Computed values

Ni<sub>4</sub>PdCu<sub>3</sub> (P2/c, no. 13) was studied in r2SCAN meta-GGA, where its net magnetic moment equals 2.7 μB per formula unit.
Within r²SCAN+U, Sc<sub>2</sub>Mo<sub>3</sub>O<sub>12</sub> (Pbcn, no. 60) is found to have a magnetic moment of 0.00 μB/formula unit.